Simulation summary

When Cs<sub>4</sub>AmO<sub>5</sub> (I4) is calculated with r2SCAN, the formation energy per atom is -1.9 eV per atom.
We ran r2SCAN on ZrCrB (P4/nmm) and found that its elastic modulus is 234 GPa, its Poisson's ratio ν is 0.28, its ρ is 6.64 g cm⁻³ and its bulk modulus −V(∂P/∂V) is 175 GPa.
We ran r2SCAN on La<sub>5</sub>Ga (C2/m) and found that its ρλ along the worst axis is 24.5 ×10⁻¹⁶ Ω m² and its charge-current spin polarization P<sub>j</sub> is 4 %.
We ran r2SCAN on Bi<sub>12</sub>NbO<sub>20</sub> (I23) and found that its Fermi-level DOS projected onto Bi 6s orbitals (per eV per Bi atom) is 0.018, its Fermi-level DOS projected onto Bi 6p orbitals (per eV per Bi atom) is 0.28, its Fermi-level DOS projected onto Nb 4d orbitals (per eV per Nb atom) is 0.050 and its Fermi-level DOS projected onto O 2p orbitals (per eV per O atom) is 0.036.
When K<sub>4</sub>U<sub>3</sub>NpO<sub>12</sub> (Im-3m) is calculated with r2SCAN+U, the formation energy per atom is -3.1 eV per atom.
We ran r2SCAN+U on BiMn<sub>2</sub>O<sub>2</sub>(PO<sub>4</sub>) (Pnma) and found that its maximum magnetic moment on an individual atom is 4.17 Bohr magnetons, its μ_0M_s is 0.00 T and its energy of the lowest non-ferromagnetic order relative to the ferromagnetic state is -15 meV per magnetic atom.
When Ba₄O₈PdTa (Cmmm) is calculated with r2SCAN, the electron band mass is 0.81 m_e.
We ran r2SCAN with HSE06 band edges on sulfur incorporated on the oxygen sublattice (S<sub>O</sub>) in SrO<sub>2</sub> (C2/c) (remark: further charges may be stable) and found that its (0/+1) donor level above the valence band is 1.66 eV and its (0/+1) donor level below the conduction band is 3.52 eV.
We ran r2SCAN on CsCr<sub>5</sub>Se<sub>8</sub> (C2/m) and found that its m<sub>h</sub>* at 12° from [10−1] is 0.72 m_e, its hole effective mass along b is 2.4 m_e and its m<sub>h</sub>* at 27° from [101] is 10 m_e.
We ran r2SCAN on Ba14Rh3Au6 (Cm) and found that its ω<sub>p</sub> is 1.22 eV, its RMS Fermi velocity is 1.84 ×10⁵ m/s, its bulk resistivity × electron mean free path is 64.7 ×10⁻¹⁶ Ω m², its lowest plasma frequency ω<sub>p</sub> is 1.04 eV, its highest plasma frequency ω<sub>p</sub> in any direction is 1.39 eV and its best-axis ρλ is 53.6 ×10⁻¹⁶ Ω m².
When BLiP₂Rb₂ (C2/m) is calculated with r2SCAN+rVV10, the V<sub>zz</sub> at the Li nucleus is 0.091 ×10²¹ V/m², the EFG asymmetry parameter η at the Li site is 0.92, the Li quadrupolar coupling constant C<sub>Q</sub> (absolute value) is 0.088 MHz and the highest ν<sub>NQR</sub>(Li) is 0.050 MHz.
We ran r2SCAN+rVV10 on RbMgHgBr<sub>5</sub> (C2/c) and found that its NN Mg–Br separation is 2.60 angstrom, its NN Hg–Br separation is 2.63 angstrom and its NN Rb–Br separation is 3.35 angstrom.
When SrAuBi (P-6m2) is calculated with PET-MAD-S 1.6 (machine-learned potential), the formation energy per atom is -0.8 eV per atom.
When ThSb<sub>2</sub> (P4/nmm) is calculated with r2SCAN+rVV10, the CIELAB lightness L* is 73, the CIE a* is 0.00, the b* value is -5 and the CIELAB chroma C* is 5.
When Rb<sub>3</sub>NpSn<sub>2</sub>Te<sub>6</sub> (C2/m) is calculated with r2SCAN+rVV10, the V<sub>zz</sub> at the Sn nucleus is -1.13 ×10²¹ V/m² and the EFG asymmetry parameter η at the Sn site is 0.06.
When Ti<sub>4</sub>Pd<sub>4</sub>Zn(001) (I4/mmm) (5.7 Å slab) is calculated with r2SCAN, the E<sub>vac</sub> − E<sub>F</sub> is 4.0 eV.
When KOsF<sub>6</sub> (R-3m) is calculated with HSE12, the Θ<sub>D</sub> (elastic) is 128.6 K.
We ran r2SCAN on RbTl<sub>2</sub>BiF<sub>6</sub> (P2<sub>1</sub>/c) and found that its Rb 4p PDOS per atom integrated over occupied states is 6.0, its occupied Rb 4p band center relative to the valence band maximum is -8.49 eV, its Tl 6s PDOS per atom integrated over occupied states is 1.9, its occupied Tl 6s band center relative to the valence band maximum is -2.50 eV, its Tl 6p PDOS per atom integrated over occupied states is 0.4 and its occupied Tl 6p band center relative to the valence band maximum is -2.93 eV.
When holes in alpha-P3N5 (C2/c) is calculated with HSE06 + SOC, the Seebeck coefficient α for a doping density of 1e+18/cm³ at 600 K is 595 μV/K, the Seebeck coefficient α for a doping density of 1e+19/cm³ at 600 K is 398 μV/K and the Seebeck coefficient α for a doping density of 1e+20/cm³ at 600 K is 211 μV/K.
We ran r2SCAN+rVV10 on Tm<sub>6</sub>CoBi<sub>2</sub> (P-62m) (remark: 4f levels left out) and found that its calculated band gap including spin-orbit coupling is 0.00 eV.
When Cs<sub>2</sub>GeClBr<sub>5</sub> (I4mm) is calculated with PBEsol, the electron band mass is 0.39 m_e.
We ran r2SCAN on BaLaNb<sub>2</sub>O<sub>6</sub> (Cmmm) and found that its ρ is 6.82 g cm⁻³, its energy above the lowest-energy combination of other phases is 123 meV per atom, its atomisation energy per atom is 6.64 eV per atom and its total density of states (TDOS) at E<sub>F</sub> is 0.29 per eV per atom.
We ran HSE06 on Rb<sub>2</sub>NbSe<sub>2</sub>S (C2/m) and found that its calculated direct band gap is 2.07 eV and its calculated band gap including spin-orbit coupling is 1.81 eV.
We ran r2SCAN+rVV10 shifted to the HSE06 gap on C<sub>12</sub>H<sub>24</sub>AgI<sub>3</sub>S<sub>6</sub> (C2/m) and found that its refractive index in the long-wavelength limit is 1.98, its high-frequency relative permittivity is 3.91, its RI at 589 nm is 2.09, its long-wavelength refractive-index anisotropy is 0.447, its optical anisotropy Δn (589 nm) is 0.634 and its energy at which direct absorption first reaches 1 per micrometre is 2.40 eV.